Simulation summary

With optPBE-vdW, we obtain for MoFeIr2 [P4/mmm] a theoretical band gap of 0.0 eV. Calculations on Sr2GaNbO6 [I4/m] with r2SCAN meta-GGA yield an ε(0) of 30. Calculations on amorphous 68SnO2-32ZnO (mol%) with r2SCAN+rVV10 (remark: a learned potential made the glass) yield a density d of 6.30 g/cm³. With r2SCAN meta-GGA, we obtain for intermetallic MgZrCu [#189] a CIE 1976 lightness of 80, a CIELAB a* (+ red, − green) of 4, a CIE b* of 1 and a C*ab of 5.